Hf2FeCo2IrAl2 (space group P-4m2) by DFT (r2SCAN) → largest spin moment within a sphere 1.22 μB
BaAu2InS4 (space group I222) by r²SCAN+rVV10 → resistivity times mean free path along worst axis 50.0 ×10⁻¹⁶ Ω m²
Ni3Zr/Al2O3 by DFT (r2SCAN) (remark: a learned potential made the glass; this method failed a lab check: effective work function on HfO₂) → effective work function 4.096 eV
Sr2Ca(BO3)2 (space group R-3m), N replacing O, growth conditions giving the lowest defect formation energy by r²SCAN with HSE06 band edges (remark: The perfect crystal gains by a distortion that a defect or a carrier set off in another calculation, so it is probably unstable at 0 K, and these numbers are for the undistorted form) → formation energy with Fermi level at valence band top (charge +1) 1.88 eV, formation energy with Fermi level at valence band top (charge 0) 2.22 eV, formation energy with Fermi level at valence band top (charge -1) 4.67 eV
CaSn2P2 (space group P63/mmc) by r²SCAN+rVV10 → energy above hull 58 meV/atom, cohesive energy 3.80 eV/atom, density 3.93 g/cm³, formation energy with spin-orbit coupling -0.549 eV/atom
LiCuAl4 (space group P4/mmm) by DFT (r2SCAN) → resistivity at 300 K of a square wire 8 nm wide in r2SCAN 21.7 μΩ cm
AgCdInS3 (space group Cm) by r²SCAN+SOC (remark: The undoped crystal's own electrons and holes change the coefficient by 10 μV/K or more up to 10¹⁸ per cm³ at 600 K and up to 10¹⁹ at 900 K, and the second set's often at heavier doping and lower temperature too. Those values, of which some even have their sign reversed, hang on the gap, and on giving electrons and holes the same relaxation time. r2SCAN usually makes a gap too narrow. HSE06 gives these bands a gap of 1.25 eV) → undoped Seebeck coefficient (600 K) -322 μV/K, undoped Seebeck coefficient (900 K) -218 μV/K
SrAc2O4 (space group I-42d), (100) face by DFT (r2SCAN) (remark: may be polar) → surface energy 1.42 J/m2
full-Heusler Fe2TaGa by DFT (r2SCAN) → mean Bader charge (Fe) -0.37 e, mean Bader charge (Ta) 0.86 e, mean Bader charge (Ga) -0.11 e
Ba2TiSe5 (space group P21/c) by r²SCAN+rVV10 → gap slope with pressure -25.6 meV/GPa, theoretical gap slope with log volume 0.99 eV, theoretical least direct gap slope with log volume 1.06 eV, hydrostatic bulk modulus 38.8 GPa
palladium dibromide (PdBr2) (space group C2/c) by HSE06+SOC → undoped carriers of each sign (900 K) 2.5e+15 per cm³
NaCuTe (space group P4/nmm) by HSE06+SOC → undoped Seebeck coefficient (a, 900 K) -411 μV/K, undoped Seebeck coefficient (c, 900 K) -768 μV/K
Pt4Au (space group R-3m) by DFT (r2SCAN) → states at Fermi level with spin-orbit coupling 1.25 per eV per atom
NaLi2Bi3S6 (space group C2/m) by DFT (r2SCAN) → energy above hull 6 meV/atom, cohesive energy 3.25 eV/atom, density 5.29 g/cm³, formation energy with spin-orbit coupling -0.763 eV/atom
RhCuAl3 (space group I4mm) by MACE-MPA-0 (machine-learned potential) → formation energy -0.47 eV/atom
Ti5Sn3 (space group P63/mcm), Pb replacing Sn, on 1 of 12 sublattice sites by GAM → density of states within about 0.4 eV of the Fermi level 0.953 states/eV per atom
SrCaNCl (space group R3m) by DFT (r2SCAN) → volume 20.9 Å³/atom
AgGa5Se8 (space group C2), 300 K by DFT (r2SCAN) → frequency below which heat is carried (50%) 27 cm-1, frequency below which heat is carried (90%) 71 cm-1
CdSiN2 (space group Pna21), Ta replacing Si by a hydrogen-like model (on r²SCAN's band mass) (remark: a hydrogen-like estimate) → defect's deepest level by HSE06, from the nearer band edge 0.04 eV, Ta's donor level below the conduction-band bottom, by HSE06 0.04 eV
C20H12N6O2 (space group P21/c) by r²SCAN+rVV10 → energy above hull 289 meV/atom, cohesive energy 5.41 eV/atom, density 1.53 g/cm³
LiVP2O7 (space group P21) by r²SCAN+U → electron density of states mass 11 m_e, effective density of conduction states at 300 K 8.7e+20 per cm³, distance to the next conduction band of its spin 0.00 eV, distance to the conduction bottom of the other spin 1.28 eV, hole mass 11 m_e, hole density of states mass 7.7 m_e
molybdenum(V) fluoride (MoF5) (space group C2/c) by r²SCAN+U+rVV10 → field gradient Vzz (Mo) -20.2 ×10²¹ V/m², field gradient's asymmetry (Mo) 0.67, quadrupole coupling size (Mo) 10.7 MHz, highest NQR line (Mo) 3.00 MHz
PbCu2O3 (space group Pmmn) by DFT (r2SCAN) → formation energy -0.83 eV/atom
Ir2HfGa (space group P4/mmm), Mössbauer hyperfine parameters of 193Ir by DFT (r2SCAN) → isomer shift against Ir metal (Ir) 0.21 mm/s